First-principles data

[r2SCAN] TiMo in Pm-3m: cell volume V = 31.36 Å³, number of formula units Z = 1
[PET-OMat-S (machine-learned potential)] Ba2PbS3 in P-3m1: unit cell volume (Z = 1) = 188.5 Å³, volume per atom = 31.41 Å³
[r2SCAN] Cd3BeTe4 in P-4m2: unit cell volume = 254.4 Å³, number of formula units Z = 1
[PBEsol] Pt2GeSn in Amm2: conventional cell volume (8 atoms) = 148.6 Å³, volume per atom = 18.58 Å³
[SevenNet-l3i5 (machine-learned potential)] ZrNiP in P-62m: unit-cell volume (9 atoms) = 130.2 Å³, volume per atom = 14.47 Å³
[r²SCAN+U] CdNiCo3O8 in R-3m: unit cell volume (hexagonal axes, Z = 3) = 458.6 Å³
[SevenNet-0 (machine-learned potential)] cubic ZrO2 in Fm-3m: unit-cell volume = 136.5 Å³, number of formula units Z = 4
[PET-MAD-S 1.6 (machine-learned potential)] GaInB2N4 in P4/mmm: volume of the conventional unit cell = 73.94 Å³, number of formula units Z = 1
[r2SCAN] K5NbO4Cl2 in Amm2: volume of the unit cell = 555.1 Å³, number of atoms in the cell = 24
[HISS] Ba3Y in P-6m2: unit-cell volume = 216.7 Å³, number of formula units Z = 1
[r²SCAN+rVV10] Hg3S2Se in C2/c: unit cell volume (24 atoms) = 605.4 Å³
[PBEsol] Ta3W3Ti2 in Immm: volume of the unit cell (Z = 2) = 263.7 Å³
[r2SCAN] Ti3Au3C2 in P63/mmc: unit-cell volume (Z = 2) = 224.0 Å³
[PBEsol] Sc2InYN4 in P4mm: conventional cell volume (8 atoms) = 99.12 Å³
[PET-OMat-S (machine-learned potential)] LuCo2SnGe in I4mm: unit-cell volume = 173.1 Å³, number of atoms in the cell = 10, volume per atom = 17.31 Å³
[PBE0] BaMn2P2 in I4/mmm: cell volume = 221.4 Å³, number of formula units Z = 2